Computed values

[MACE-MPA-0 (machine-learned potential)] Fe6AlGa2B6 in C2/m: unit cell volume (Z = 2) = 266.0 Å³
[DFT-r2SCAN] Mn3Al2B3 in Cmcm: unit cell volume = 317.8 Å³, number of formula units Z = 4
[DFT-PBEsol] Nb3TiC4 in Cmmm: unit cell volume = 172.0 Å³, number of atoms in the cell = 16, volume per atom = 10.75 Å³
[DFT (LDA)] CaCdF4 in P4/mmm: unit cell volume = 74.57 Å³, number of atoms in the cell = 6
[r2SCAN+rVV10] Rb3Pt2Sc3S10 in Cm: unit cell volume = 904.0 Å³, number of formula units Z = 2, volume per atom = 25.11 Å³
[DFT-r2SCAN] CuGe4P3 in Pc: unit cell volume (16 atoms) = 319.7 Å³
[DFT-PBE] Na (sodium) in P6_3/mmc: unit cell volume (2 atoms) = 74.98 Å³
[PET-MAD-S 1.6 (machine-learned potential)] rutile germania: unit cell volume (6 atoms) = 55.87 Å³, volume per atom = 9.311 Å³